When Al₅N₄ in Cm is calculated with r2SCAN, the cell volume V (144 atoms) is 1610 Å³ and the volume per atom is 11.18 Å³. We ran HSE06 on AgNbO₃ in Pbcm and found that its cell volume V (40 atoms) is 490.8 Å³. We ran r2SCAN+rVV10 on MnFe2B4 in Immm and found that its cell volume V (14 atoms) is 110.3 Å³. We ran r2SCAN+rVV10 on NiGeS₂ in P4/nmm and found that its cell volume V (8 atoms) is 149.3 Å³. We ran PBEsol on Ti₆NiAl in Pm-3 and found that its cell volume V (Z = 1) is 122.1 Å³. When Pb₄S₃Se in R-3m is calculated with PBE, the cell volume V (hexagonal axes) is 667.4 Å³ and the number of formula units Z is 3. We ran HSE06 on BaAlP₂O₈ in P-3m1 and found that its cell volume V (Z = 1) is 163.4 Å³. We ran r2SCAN+rVV10 on MnFeSe₂I in C2/m and found that its cell volume V is 501.6 Å³, its number of formula units Z is 4 and its volume per atom is 25.08 Å³. When Ta₃W₁₃ in Amm2 is calculated with r2SCAN, the cell volume V is 521.3 Å³, the number of formula units Z is 2 and the volume per atom is 16.29 Å³. We ran PBEsol on Ba₂LiAg₃In₄ in P-4m2 and found that its cell volume V (10 atoms) is 259.6 Å³ and its volume per atom is 25.96 Å³. We ran LDA on Be₄SeTe₃ in P-4m2 and found that its cell volume V is 161.1 Å³ and its number of formula units Z is 1. We ran PBEsol on Lu₄ZrAg₅ in P4/mmm and found that its cell volume V is 210.8 Å³ and its number of atoms in the cell is 10. When NaAlAsI in Fmmm is calculated with PBE, the cell volume V (Z = 8) is 897.9 Å³. We ran r2SCAN+U on Co₃O₂(BO₃) in P2/m and found that its cell volume V is 168.7 Å³, its number of atoms in the cell is 18 and its volume per atom is 9.370 Å³. We ran r2SCAN on UCo₂B in Cmcm and found that its cell volume V (Z = 4) is 195.8 Å³. We ran r2SCAN+D3(BJ) on Ga7AlTeSe7 in P3m1 and found that its cell volume V is 404.0 Å³ and its number of atoms in the cell is 16.